Simulation summary

Heusler VNi2Al; PBEsol+DMFT; largest lasting moment of a d shell in the paramagnet: 0.483 μB; largest instantaneous moment of a d shell: 1.952 μB; mass enhancement of the quasiparticles: 1.465
Ga2 Mg1 Te4 (I-42m, #121), temperature: 600 K; r²SCAN+rVV10; median speed (heat carriers along the worst direction): 1.3 km/s; median lifetime (heat carriers along the worst direction): 25 ps
layered antiperovskite Li7O2Br3 (I4/mmm, #139), holes in the valence band; HSE06 + SOC; Seebeck coefficient at 600 K (doping 1e+18 per cm³): 786 μV/K; Seebeck coefficient at 600 K (doping 1e+19 per cm³): 588 μV/K; Seebeck coefficient at 600 K (doping 1e+20 per cm³): 390 μV/K; Seebeck coefficient at 600 K (doping 1e+21 per cm³): 203 μV/K
ilmenite NaBiO3 (R-3, #148); r2SCAN (remark: without LO-TO splitting); highest zone-center phonon frequency: 567 cm⁻¹
PbUF6 (Fm-3m); r²SCAN+U; sizes of spin moments (with spin-orbit coupling, U): 1.57 μB; net spin moment (with spin-orbit coupling): 1.90 μB per formula unit
Sr3Cu3Zn8 (Immm); r2SCAN; mean Bader basin volume (Sr): 20.2 Å³; mean Bader basin volume (Cu): 19.0 Å³; mean Bader basin volume (Zn): 20.2 Å³
Br4 Li1 Pa1 (C2/m, #12); r²SCAN+rVV10; mean electron effective mass: 1.70 electron masses
Bi2RuTiO6 (C2/m); PBEsol; volume: 12 Å³ per atom
melt-quenched amorphous HfO2-ZrO2 (molar ratio 83:17); r²SCAN+rVV10 (remark: a learned potential made the glass); electronic dielectric constant: 4.40; static dielectric constant: 21.6
Co1 Fe1 Ru1 V1 (Pmmm, #47); r2SCAN; field gradient Vzz (Co): 0.88 ×10²¹ V/m²; field gradient's asymmetry (Co): 0.49; quadrupole coupling size (Co): 8.93 MHz; highest NQR line (Co): 1.87 MHz; field gradient Vzz (Ru): -5.30 ×10²¹ V/m²; field gradient's asymmetry (Ru): 0.91
(111)-oriented Al surface (Fm-3m, #225), terminated by Al over Al; r2SCAN; surface energy: 0.9 J/m² [experiment: Al (Fm-3m): mean surface energy = 0.98 J/m² (crystal-vapor)]
Ce2 Li3 Np1 Se6 (C2/m, #12); r2SCAN; mean electron effective mass: 1.20 electron masses